Simulation summary

crystal; symmetry; system; functional; remark; result
GaSiTe4; I-4; Al substituting for Ga, 1 in 8; LDA; -; density of states within about 0.4 eV of the Fermi energy 0.623 states/eV per atom
Ba2TmNbO6; Fm-3m; Cs substituting for Ba, 1 in 8; PBEsol; -; "density of states within about 0.4 eV of the Fermi energy 0.622 states/eV per atom; spin polarization near the Fermi level -97.71 %; net μ_spin per cell 9 μ_B; largest local spin magnetic moment μ_spin 1.918 μ_B"
Hf3 Pb4 Y4 Zr1; C2/m, #12; -; optB88-vdW; -; density of states within about 0.4 eV of the Fermi energy 1.167 states/eV per atom
Nb3Ru6Ti2Al; Immm; -; HSE03; doubtful: the average over energy may be far from the value at the Fermi level itself, and can even change the other way; density of states within about 0.4 eV of the Fermi energy 0.541 states/eV per atom
CaMg5La2; C2/m; -; optB88-vdW; -; density of states within about 0.4 eV of the Fermi energy 0.805 states/eV per atom
Hg3 Mn4 S3 Te4; R3m, #160; with the lattice vectors of Hg3Zn4S3Te4; r2SCAN; -; "density of states within about 0.4 eV of the Fermi energy 0.127 states/eV per atom; spin polarization near the Fermi level -45.27 %; largest local spin magnetic moment μ_spin 4.491 μ_B"
Cr1 Mn1 Ti1 V1; P4mm, #99; W dopant on a Mn site, 1 out of 8; r2SCAN; -; density of states within about 0.4 eV of the Fermi energy 1.133 states/eV per atom
In3 Pt2; P-3m1, #164; Pd dopant on an In site (6-fold site), 1 out of 18; PBEsol; -; density of states within about 0.4 eV of the Fermi energy 0.297 states/eV per atom
Ni4 P4 Ti5; P-1, #2; -; HSE06; -; density of states within about 0.4 eV of the Fermi energy 0.481 states/eV per atom
In1 Mg1 Ni2; P4/mmm, #123; neutral vacancy on the Ni sublattice, cell size N_atoms = 32; r²SCAN+rVV10; -; density of states within about 0.4 eV of the Fermi energy 0.516 states/eV per atom
B2 In1 Ta3; P6_3/mmc, #194; neutral vacancy on the Ta sublattice (6-fold site), cell size N_atoms = 36; LDA; -; density of states within about 0.4 eV of the Fermi energy 0.381 states/eV per atom
B2 Fe5 Si1; Fmmm, #69; Pd dopant on a Fe site (4-fold site), 1 out of 20; PBEsol; -; "density of states within about 0.4 eV of the Fermi energy 0.886 states/eV per atom; spin polarization near the Fermi level -39.51 %; net μ_spin per cell 30.15 μ_B; largest local spin magnetic moment μ_spin 1.931 μ_B"
Au3Ag7In2; P3m1; neutral In vacancy (next to 6 Ag and 6 In), 48-atom cell; HSE06; -; density of states within about 0.4 eV of the Fermi energy 0.257 states/eV per atom
ordered Hf0.5Ti0.5Cr2; F-43m, #216; neutral antisite Cr on the Ti sublattice, cell size N_atoms = 24; SCAN+rVV10; -; density of states within about 0.4 eV of the Fermi energy 0.691 states/eV per atom
Si1 Te1 V1; P4/nmm, #129; I dopant on a Te site, 1 out of 8; HSE06+D3(BJ); -; density of states within about 0.4 eV of the Fermi energy 0.418 states/eV per atom
CrB-type YGe; -; -; optB88-vdW; -; density of states within about 0.4 eV of the Fermi energy 0.536 states/eV per atom